formula, space group, theory, remark, enthalpy of formation [eV per atom]
indium aluminum phosphide (In4AlP5), I-4m2, LDA, doubtful: it includes the strain energy of another functional's geometry, -0.27
ZnAg3KC6N6, P312, SevenNet-0 (machine-learned potential), -, 0.14
Y4CICl4, C2/m, r2SCAN+rVV10, -, -1.90
Hf6Si2B, P-62m, r2SCAN, -, -0.65
Rb2InTe2, P21/c, r2SCAN+rVV10, -, -0.97
Cu6In2BiSb, P-6m2, r2SCAN, -, 0.19
Ga2MgSe2S2, C2, PBEsol, -, -0.82
lanthanum zinc germanide (La2Zn2Ge), C2/m, r2SCAN, -, -0.54
Mg4Cu3Ga, P4/mmm, r2SCAN, -, -0.08
CsAg3TiSe4, P-43m, r2SCAN+rVV10, -, -0.73
scandium nickel boride (Sc3NiB7), Cmcm, r2SCAN, -, -0.73
Ba3Na3As2P, P-62m, r2SCAN+rVV10, -, -1.05
BaKB5O9, P2_1/c, HSEsol, -, -2.72
sodium strontium lead chloride (Na2SrPbCl6), R3, r2SCAN, -, -2.09
AuLaSTe, R-3m, SG4, doubtful: it includes the strain energy of another functional's geometry, -1.19
silver gold gallium oxide (AgAu3Ga4O8), R-3m, HSE06, -, -1.23